Sr4CaAu5 (P4/mmm) by DFT (r2SCAN) => rigidity modulus 19.8 GPa, E-modulus 51.9 GPa, Poisson's ratio ν 0.31, volumetric mass density 8.54 g/cm³, bulk modulus B 45.6 GPa, universal elastic anisotropy (AU) 0.00
CsDySb2Te5 (Pnma) by r2SCAN+rVV10 => a-axis lattice thermal conductivity at 300 K (r2SCAN, phonon BTE) 0.60 W/(m·K), lattice thermal conductivity along the b axis at 300 K (BTE, r2SCAN) 1.13 W/(m·K), lattice thermal conductivity along the c axis at 300 K (BTE, r2SCAN) 0.33 W/(m·K), phonon mean free path at 50% cumulative lattice thermal conductivity at 300 K (BTE, r2SCAN) 13.4 nm, r2SCAN-BTE orientationally averaged lattice thermal conductivity at 300 K in the isotopically pure limit 0.69 W/(m·K), four-phonon scattering rate of heat-carrying phonons normalized to their total rate at 300 K (Boltzmann equation, r2SCAN functional) 8.0 %
crystalline Ti3NbN4–alumina interface, with 2 O/nm² at the interface by DFT (r2SCAN) (remark: a learned potential made the glass; this method failed its lab check) => effective work function 4.474 eV
InAlN2 (Pmn21), +0.8% uniaxial strain along [010] by r2SCAN+D3(BJ) => calculated E_gap 1.4 eV; vs experiment: Al0.5In0.5N (alloy, wurtzite, P63mc): optical gap = 2.56 eV (film, sputtered on sapphire, degenerate n-type 10^20-10^21 cm-3, Burstein-Moss shifted)
ZrMoCr4 (F-43m) by DFT (r2SCAN) => average Bader charge of Zr 1.41 e, average Bader charge of Mo -0.23 e, average Bader charge of Cr -0.30 e
Bi3Se4Br (C2/m) by r2SCAN+rVV10 => average Bader charge of Bi 1.14 e, average Bader charge of Se -0.69 e, average Bader charge of Br -0.66 e
Ca5Sn2Sb (I4/mcm) by DFT (r2SCAN) => Sn 5s orbital occupancy per atom 1.6, normalized first moment of the occupied Sn 5s projected density of states about the VBM -7.15 eV, Sn 5p orbital occupancy per atom 4.1, normalized first moment of the occupied Sn 5p projected density of states about the VBM -1.66 eV, Sb 5s orbital occupancy per atom 1.8, normalized first moment of the occupied Sb 5s projected density of states about the VBM -9.14 eV
Cu2TiO3(SeO3) (P-1) by r2SCAN+rVV10 => volumetric mass density 4.90 g/cm³, energy relative to the most stable decomposition products 51 meV/atom, cohesion energy 4.84 eV/atom
Mg12ZnGa3 (P4/mmm) by DFT (r2SCAN) => Bader volume averaged over Mg sites 10.0 Å3, Bader volume averaged over Zn sites 40.6 Å3, Bader volume averaged over Ga sites 50.8 Å3
NH4AsO2 (P21/c), p-type conduction by HSE06+SOC => absolute Seebeck coefficient S(T = 900 K) at doping level N = 1e+18 cm⁻³ 782 μV/K, absolute Seebeck coefficient S(T = 900 K) at doping level N = 1e+19 cm⁻³ 584 μV/K, absolute Seebeck coefficient S(T = 900 K) at doping level N = 1e+20 cm⁻³ 386 μV/K, absolute Seebeck coefficient S(T = 900 K) at doping level N = 1e+21 cm⁻³ 188 μV/K
Ca2OSe (Pmmm) by HSEsol => atomic volume 20 Å^3/atom
ordered Rb2Al2.5In0.5 (Imm2), +2% biaxial strain in (001), no Poisson relaxation by DFT (r2SCAN) => calculated E_gap 0.2 eV
YScCo2Ge2 (P-3m1) by r2SCAN+SOC => magnetization due to electron spin 0.25 T
CaNi4Cu8 (I4/mmm) by DFT (r2SCAN) => absorptive part of the interband relative permittivity at 0.5 eV 95, absorptive part of the interband relative permittivity at 0.75 eV 57, absorptive part of the interband relative permittivity at 1 eV 33, absorptive part of the interband relative permittivity at 1.25 eV 26, absorptive part of the interband relative permittivity at 1.5 eV 22, absorptive part of the interband relative permittivity at 2 eV 17
Rb6InP3S14 (C2/c), interstitial hydrogen by r2SCAN+rVV10 with HSE06 band edges => 0–0 transition energy for hole capture starting from charge state 0 1.79 eV, dFC (hole capture, initial charge state 0) 1.47 eV
BaAgScS3 (Pnma) by DFT (r2SCAN) => bulk modulus B0 57 GPa